r2SCAN predicts that laurionite-type Ba(OH)Cl has a B of 38.9 GPa.